Formula & Symmetry & Theory & Partial DOS of Ca 3d states at E$_F$ per eV and Ca atom & Partial DOS of Cu 3d states at E$_F$ per eV and Cu atom & Partial DOS of Ag 4d states at E$_F$ per eV and Ag atom & Partial DOS of Sb 5s states at E$_F$ per eV and Sb atom & Partial DOS of Sb 5p states at E$_F$ per eV and Sb atom \\
\hline
AgCu$_3$Ca$_2$Sb$_4$ & P$\bar{4}$m2 & DFT (r2SCAN) & 0.14 & 0.11 & 0.074 & 0.034 & 0.39 \\